Nb₂N (diniobium nitride) (space group Pbcn, #60) | r2SCAN meta-GGA | unit cell volume: 161.6 Å³ | number of atoms in the cell: 12